DFT results

r2SCAN+rVV10 predicts that ReTe₂Cl₁₂ (P1̄, triclinic) has a highest phonon frequency of 369 cm-1, a highest longitudinal phonon frequency at gamma of 368 cm-1, a mean phonon frequency of 167 cm-1, a Debye temperature of the mean phonon frequency of 321 K, a widest phonon gap of 74 cm-1 and a zero point energy of 31.1 meV/atom. r2SCAN+U gives DyCrO₄ (I4₁22, tetragonal) a highest phonon frequency of 945 cm-1, a mean phonon frequency of 372 cm-1, a Debye temperature of the mean phonon frequency of 714 K, a widest phonon gap of 263 cm-1, a zero point energy of 69.3 meV/atom and an isochoric specific heat at 298 K of 0.404 J/(g K). r2SCAN gives antiperovskite Tb₃InN a highest phonon frequency of 455 cm-1, a mean phonon frequency of 165 cm-1, a Debye temperature of the mean phonon frequency of 317 K, a widest phonon gap of 163 cm-1, a zero point energy of 30.8 meV/atom and an isochoric specific heat at 298 K of 0.191 J/(g K). r2SCAN gives Sc₃Se₂S₂ (C2/m, monoclinic) a highest phonon frequency of 322 cm-1, a mean phonon frequency of 199 cm-1, a Debye temperature of the mean phonon frequency of 382 K, a widest phonon gap of 0 cm-1, a zero point energy of 37.1 meV/atom and an isochoric specific heat at 298 K of 0.449 J/(g K). r2SCAN gives Ba₂YTaO₆ (I4/m, tetragonal) a highest phonon frequency of 815 cm-1, a mean phonon frequency of 280 cm-1, a Debye temperature of the mean phonon frequency of 537 K, a widest phonon gap of 110 cm-1, a zero point energy of 52.1 meV/atom and an isochoric specific heat at 298 K of 0.324 J/(g K). When Ca3Ga2Ge3O12 (Ia-3d) is measured, the Debye temperature is 565 K (garnet, single crystal, from elastic constants, from measured elastic constants, Brillouin scattering). r2SCAN gives garnet-type Ca₃Ga₂Ge₃O₁₂ a highest phonon frequency of 828 cm-1, a mean phonon frequency of 385 cm-1, a Debye temperature of the mean phonon frequency of 739 K, a widest phonon gap of 119 cm-1, a zero point energy of 71.6 meV/atom and an isochoric specific heat at 298 K of 0.553 J/(g K). r2SCAN gives CaAu₂F₈ (I422, tetragonal) a highest phonon frequency of 634 cm-1, a highest longitudinal phonon frequency at gamma of 631 cm-1, a mean phonon frequency of 273 cm-1, a Debye temperature of the mean phonon frequency of 524 K, a widest phonon gap of 218 cm-1 and a zero point energy of 50.8 meV/atom. In the lab, As2S3 (amorphous) shows a Debye temperature of 171 K (from elastic constants, sound velocities). r2SCAN+rVV10 predicts that anorpiment (As₂S₃) has a highest phonon frequency of 395 cm-1, a mean phonon frequency of 208 cm-1, a Debye temperature of the mean phonon frequency of 399 K, a widest phonon gap of 106 cm-1, a zero point energy of 38.7 meV/atom and an isochoric specific heat at 298 K of 0.456 J/(g K). r2SCAN predicts that PrCu2Si2 (I4/mmm) has a highest phonon frequency of 391 cm-1, a mean phonon frequency of 202 cm-1, a Debye temperature of the mean phonon frequency of 387 K, a widest phonon gap of 97 cm-1, a zero point energy of 37.6 meV/atom and an isochoric specific heat at 298 K of 0.351 J/(g K). r2SCAN predicts that Sr₃SeO₆ (P2₁/c, monoclinic) has a highest phonon frequency of 715 cm-1, a mean phonon frequency of 325 cm-1, a Debye temperature of the mean phonon frequency of 624 K, a widest phonon gap of 88 cm-1, a zero point energy of 60.5 meV/atom and an isochoric specific heat at 298 K of 0.450 J/(g K). r2SCAN gives Ba₂CuSi₂O₇ (P4̄2₁m, tetragonal) a highest phonon frequency of 1040 cm-1, a highest longitudinal phonon frequency at gamma of 1040 cm-1, a mean phonon frequency of 396 cm-1, a Debye temperature of the mean phonon frequency of 760 K, a widest phonon gap of 173 cm-1 and a zero point energy of 73.7 meV/atom. r2SCAN+rVV10 predicts that NaNdSe₂ (R3̄m, rhombohedral) has a highest phonon frequency of 218 cm-1, a highest longitudinal phonon frequency at gamma of 218 cm-1, a mean phonon frequency of 127 cm-1, a Debye temperature of the mean phonon frequency of 244 K, a widest phonon gap of 0 cm-1 and a zero point energy of 23.7 meV/atom. r2SCAN+rVV10 predicts that Cu₃(TeO₃)₂Br₂ (C2/m, monoclinic) has a highest phonon frequency of 805 cm-1, a mean phonon frequency of 293 cm-1, a Debye temperature of the mean phonon frequency of 561 K, a widest phonon gap of 76 cm-1, a zero point energy of 54.4 meV/atom and an isochoric specific heat at 298 K of 0.376 J/(g K). r2SCAN predicts that Sr2Ge (Fm-3m) has a highest phonon frequency of 162 cm-1, a highest longitudinal phonon frequency at gamma of 162 cm-1, a mean phonon frequency of 102 cm-1, a Debye temperature of the mean phonon frequency of 197 K, a widest phonon gap of 0 cm-1 and a zero point energy of 19.1 meV/atom. r2SCAN+rVV10 gives CdIn₄P₄S (R3m, rhombohedral) a highest phonon frequency of 346 cm-1, a highest longitudinal phonon frequency at gamma of 345 cm-1, a mean phonon frequency of 200 cm-1, a Debye temperature of the mean phonon frequency of 383 K, a widest phonon gap of 36 cm-1 and a zero point energy of 37.1 meV/atom. r2SCAN+U predicts that GdVO₃ (Pnma, orthorhombic) has a highest phonon frequency of 670 cm-1, a mean phonon frequency of 343 cm-1, a Debye temperature of the mean phonon frequency of 659 K, a widest phonon gap of 46 cm-1, a zero point energy of 63.8 meV/atom and an isochoric specific heat at 298 K of 0.380 J/(g K). r2SCAN predicts that MgAg₂In (Fm3̄m, cubic) has a highest phonon frequency of 218 cm-1, a mean phonon frequency of 116 cm-1, a Debye temperature of the mean phonon frequency of 223 K, a widest phonon gap of 62 cm-1, a zero point energy of 21.6 meV/atom and an isochoric specific heat at 298 K of 0.272 J/(g K). r2SCAN predicts that CuAlO(AsO₄) (P2₁/c, monoclinic) has a highest phonon frequency of 1010 cm-1, a highest longitudinal phonon frequency at gamma of 1006 cm-1, a mean phonon frequency of 432 cm-1, a Debye temperature of the mean phonon frequency of 829 K, a widest phonon gap of 51 cm-1 and a zero point energy of 80.3 meV/atom. r2SCAN gives NaCdPO₄ (Pnma, orthorhombic) a highest phonon frequency of 1131 cm-1, a highest longitudinal phonon frequency at gamma of 1131 cm-1, a mean phonon frequency of 418 cm-1, a Debye temperature of the mean phonon frequency of 802 K, a widest phonon gap of 305 cm-1 and a zero point energy of 77.8 meV/atom. r2SCAN predicts that CdAsP (I2₁2₁2₁, orthorhombic) has a highest phonon frequency of 378 cm-1, a mean phonon frequency of 183 cm-1, a Debye temperature of the mean phonon frequency of 352 K, a widest phonon gap of 65 cm-1, a zero point energy of 34.1 meV/atom and an isochoric specific heat at 298 K of 0.315 J/(g K). r2SCAN gives Cs₂Sr₂(CO₃)₃ (I2₁3, cubic) a highest phonon frequency of 1506 cm-1, a highest longitudinal phonon frequency at gamma of 1496 cm-1, a mean phonon frequency of 474 cm-1, a Debye temperature of the mean phonon frequency of 910 K, a widest phonon gap of 428 cm-1 and a zero point energy of 88.2 meV/atom. r2SCAN predicts that Sr₂RhO₄ (I4₁/acd, tetragonal) (remark: may be too low, without LO-TO splitting) has a highest phonon frequency of 660 cm-1. r2SCAN gives KNaEuTaO₅ (P4/nmm, tetragonal) a highest phonon frequency of 845 cm-1, a highest longitudinal phonon frequency at gamma of 841 cm-1, a mean phonon frequency of 305 cm-1, a Debye temperature of the mean phonon frequency of 585 K, a widest phonon gap of 45 cm-1 and a zero point energy of 56.7 meV/atom. Experimentally, SiC (3C, F-43m) has a Debye temperature of 1200 K. Experimentally, SiC (β, F-43m) has a zone-centre LO phonon of 970 cm⁻¹. r2SCAN gives 10H-SiC (P3m1, trigonal) a highest phonon frequency of 978 cm-1, a highest longitudinal phonon frequency at gamma of 978 cm-1, a mean phonon frequency of 602 cm-1, a Debye temperature of the mean phonon frequency of 1156 K, a widest phonon gap of 111 cm-1 and a zero point energy of 112.0 meV/atom. r2SCAN+U gives ZnCrF₆ (R3̄, rhombohedral) a highest phonon frequency of 717 cm-1, a highest longitudinal phonon frequency at gamma of 702 cm-1, a mean phonon frequency of 299 cm-1, a Debye temperature of the mean phonon frequency of 575 K, a widest phonon gap of 9 cm-1 and a zero point energy of 55.7 meV/atom. r2SCAN+rVV10 predicts that Ba₄CaSe₅ (R3̄m, rhombohedral) has a highest phonon frequency of 226 cm-1, a highest longitudinal phonon frequency at gamma of 226 cm-1, a mean phonon frequency of 107 cm-1, a Debye temperature of the mean phonon frequency of 206 K, a widest phonon gap of 0 cm-1 and a zero point energy of 20.0 meV/atom. r2SCAN predicts that LaPdIn₂ (Cmcm, orthorhombic) has a highest phonon frequency of 164 cm-1, a mean phonon frequency of 102 cm-1, a Debye temperature of the mean phonon frequency of 195 K, a widest phonon gap of 0 cm-1, a zero point energy of 18.9 meV/atom and an isochoric specific heat at 298 K of 0.205 J/(g K). r2SCAN gives RbEr₂Cu₃S₅ (Cmcm, orthorhombic) a highest phonon frequency of 350 cm-1, a highest longitudinal phonon frequency at gamma of 350 cm-1, a mean phonon frequency of 167 cm-1, a Debye temperature of the mean phonon frequency of 321 K, a widest phonon gap of 36 cm-1 and a zero point energy of 31.1 meV/atom. In experiments on Sb2S3 (orthorhombic, Pnma), the Debye temperature is 310 K. r2SCAN+rVV10 gives Sb₂S₃ (P1̄, triclinic) a highest phonon frequency of 352 cm-1, a highest longitudinal phonon frequency at gamma of 351 cm-1, a mean phonon frequency of 179 cm-1, a Debye temperature of the mean phonon frequency of 343 K, a widest phonon gap of 110 cm-1 and a zero point energy of 33.2 meV/atom. r2SCAN+rVV10 predicts that MnS₂ (P3̄m1, trigonal) (remark: may be too low, without LO-TO splitting) has a highest phonon frequency of 399 cm-1. r2SCAN gives LiCaGaN₂ (P2₁/c, monoclinic) a highest phonon frequency of 684 cm-1, a highest longitudinal phonon frequency at gamma of 684 cm-1, a mean phonon frequency of 365 cm-1, a Debye temperature of the mean phonon frequency of 700 K, a widest phonon gap of 0 cm-1 and a zero point energy of 67.8 meV/atom. r2SCAN+rVV10 gives CdI2-type HfSe₂ a highest phonon frequency of 233 cm-1, a highest longitudinal phonon frequency at gamma of 231 cm-1, a mean phonon frequency of 141 cm-1, a Debye temperature of the mean phonon frequency of 270 K, a widest phonon gap of 0 cm-1 and a zero point energy of 26.2 meV/atom.